Crystal; Symmetry; Theory; Result
K2HgTeSe; P2_1/m, No. 11; r2SCAN + SOC; "valence spin splitting 0.00 meV; valence spin splitting coefficient α 0.00 eV Å; conduction spin splitting 0.00 meV; conduction spin splitting coefficient α 0.00 eV Å"
NaCu2TaSe4; P-42m; r2SCAN + SOC; "valence spin splitting 0.00 meV; conduction spin splitting 12 meV; conduction spin splitting coefficient α 0.26 eV Å"